Task: estimate the rMS-RPBEl result for B1 CdTe (+1.6% uniaxial strain parallel to [001]).
Answer: density of states within about 0.2 eV of the Fermi level 0.458 states/eV per atom, mean Fermi velocity 5.486 10⁵ m/s, energy relative to the unstrained cell 1.111 meV/atom and uniaxial stress, positive in tension 0.920 GPa

Q: What does r2SCAN+rVV10 shifted to the HSE06 gap give for HgAsP (R3m)?
A: The refractive index at 589 nm (across c) is 4.66 and the refractive index at 589 nm (along c) is 4.56.

Q: What does DFT (r2SCAN) give for Pd₄In (C2/m)?
A: The volume is 15.9 Å³/atom.

Task: estimate the DFT (r2SCAN) result for RbNa₂SmI₆ (R3).
Answer: Frohlich binding (hole) 111 meV and Frohlich binding (electron) 172 meV

Q: What does DFT (PBEsol) give for S_Br in EuBrI (Pnma) (1-in-8 replacement)?
A: The substitution energy is 0.47 eV.

Task: estimate the hybrid DFT (HSE06) result for K₂GeSeS₂ (C2/m).
Answer: theoretical band gap 2.82 eV

Q: What does r2SCAN+rVV10 give for Nb4Te17I4 (C2/c)?
A: The energy of formation is -0.36 eV/atom.

Q: What does DFT (PBEsol) give for P_As (site 2 of 2) in In₃N₂As (P3m1) (1-in-6 replacement)?
A: The substitution energy is -0.29 eV.

Q: What does r2SCAN+D4 give for wurtzite-derived Mg₂PN₃ (remark: without LO-TO splitting)?
A: The top optical phonon is 1010 cm-1.

Task: estimate the r2SCAN+SOC result for Ni₂PtAg₃Bi₆ (R-3) (ε_biax = +1% in the (0001) plane).
Answer: volume 23.5 Å³/atom

Task: estimate the r2SCAN with HSE06 band edges result for Coᵢ in 4H-SiC.
Answer: transition level above valence band (0/-1) 1.84 eV and transition level below conduction band (0/-1) 1.30 eV

Q: What does hybrid DFT (HSE06) give for RbLuMgS₃ (Cmcm)?
A: The theoretical least direct gap is 4.09 eV.

Q: What does DFT (r2SCAN) give for a neutral S vacancy in Mn3Sn2S2 (R-3m) (28-atom cell, from the pure elements) (remark: doubtful: it includes the strain energy of another functional's geometry)?
A: The defect formation energy is 2.61 eV.

Q: What does r2SCAN+U+rVV10 give for TlWBr₃Cl₃ (Cm)?
A: The energy above hull is 39 meV/atom and the density is 4.90 g/cm³.

Q: What does DFT (r2SCAN) give for IrCoSi (P4/nmm) (remark: doubtful: a missing or small moment may come from starting with too little spin, or none)?
A: The reflectance at 589 nm is 48.92 %, the refractive index at 589 nm is 3.435, the refractive index at 193 nm is 2.091 and the extinction coefficient at 193 nm is 2.186.

Task: estimate the HSE06 with spin–orbit coupling result for the junction between Ge₀.₅₉₃₇₅Si₀.₄₀₆₂₅ and Ge₀.₄₆₈₇₅Si₀.₅₃₁₂₅, (001) orientation, at the in-plane lattice constant of Si₀.₅₆₂₅Ge₀.₄₃₇₅.
Answer: electron barrier from the first layer into the second -0.074 eV, hole barrier from the first layer into the second 0.131 eV, theoretical first layer's gap 0.924 eV and theoretical second layer's gap 0.981 eV

Task: estimate the r2SCAN+rVV10 result for a bct In (110)/cubic Ag₂O (100) stack.
Answer: shortest distance across 2.10 Å and interface dipole -0.19 eV

Q: What does DFT (r2SCAN) give for Ga3AlN4 (Pm) (remark: signs depend on the cell's orientation)?
A: The Pockels coefficient (r11) is 0.86 pm/V, the Pockels coefficient (r31) is -0.42 pm/V, the Pockels coefficient (r21) is -0.41 pm/V, the Pockels coefficient (r62) is -0.18 pm/V, the Pockels coefficient (r53) is -0.17 pm/V and the Pockels coefficient (r33) is 0.16 pm/V.

Task: estimate the r2SCAN+rVV10 result for a cubic Ir (100)/cubic SrO (100) stack (remark: this method failed a lab check: work of separation).
Answer: work of separation 1.17 J/m²

Q: What does DFT-LDA give for Ti₅Re₃ (P4/mmm)?
A: The energy of formation is -0.34 eV/atom.

Q: What does vdW-DF-C09 give for Hf₂Nb₃TiC₆ (C2/m)?
A: The density of states within about 0.4 eV of the Fermi level is 0.313 states/eV per atom.

Task: estimate the DFT (r2SCAN) result for Y₂PdCu₄Ga₃ (P-4m2).
Answer: field gradient Vzz (Y) 2.32 ×10²¹ V/m², field gradient's asymmetry (Y) 0.01, field gradient Vzz (Pd) -1.12 ×10²¹ V/m², field gradient's asymmetry (Pd) 0.00, quadrupole coupling size (Pd) 17.9 MHz and highest NQR line (Pd) 5.36 MHz

Q: What does SOGGA give for SiSe₂ (C2/m)?
A: The shear modulus (Hill average) is 32.84 GPa, the Young's modulus (Hill average) is 83.66 GPa, the Poisson's ratio (Hill average) is 0.274, the longitudinal speed of sound in a polycrystal is 4.524 km/s, the transverse speed of sound in a polycrystal is 2.524 km/s and the elastic Debye temperature is 308.4 K.

Task: estimate the r2SCAN shifted to the HSE06 gap result for Sm₃BiO₇ (Cmcm) (remark: 4f levels left out).
Answer: onset of direct absorption at 1 per μm 3.02 eV, theoretical onset above band gap 0.34 eV, onset of direct absorption at 10 per μm 3.71 eV, direct absorption at 589 nm 0.00 per μm and efficiency of an ideal solar cell 0.5 μm thick by direct absorption 3.8 %

Task: estimate the hybrid DFT (HSE06) result for the (11-20) surface of In3Al2Sb5 (R3m) (9.0 Å film).
Answer: mean distance to the nearest neighbour 2.724 Å, distance between the film's outermost nuclei 7.652 Å and shortest distance between two atoms 2.650 Å

Task: estimate the r2SCAN+rVV10 shifted to the HSE06 gap result for RbHg₂F (Cmcm).
Answer: theoretical onset above band gap 1.35 eV, onset of direct absorption at 10 per μm 2.26 eV, direct absorption at 589 nm 8.5 per μm and efficiency of an ideal solar cell 0.5 μm thick by direct absorption 4.0 %

Q: What does r2SCAN+U give for LaCr₃(BO₃)₄ (R32) (at 600 kelvin)?
A: The lattice thermal conductivity within one 100 nm grain (a) is 3.7 W/(m K), the lattice thermal conductivity within one 100 nm grain (b) is 3.7 W/(m K) and the lattice thermal conductivity within one 100 nm grain (c) is 3.1 W/(m K).

Q: What does r2SCAN+U give for RbMnCl₂F (P4/mmm)?
A: The field gradient Vzz (F) is 8.93 ×10²¹ V/m² and the field gradient's asymmetry (F) is 0.00.

Task: estimate the DFT (r2SCAN) result for the gold–molybdenum interface.
Answer: interface energy 0.828 J/m² and work of separation 3.086 J/m²

Task: estimate the hybrid DFT (HSE06) result for HgAsAlSeTe₃ (P1).
Answer: energy of formation -0.27 eV/atom

Q: What does DFT (r2SCAN) give for Ca₂Rh (C2/m)?
A: The permittivity at 633 nm (ε1) is -2.4 and the permittivity at 633 nm (ε2) is 14.

Task: estimate the DFT (r2SCAN) result for hexagonal Mn5Si3 (P63/mcm) (remark: not an altermagnet).
Answer: spin polarisation of a current along its best direction 0.00 %, largest altermagnetic splitting 0.00 eV and mean altermagnetic splitting 0.000 eV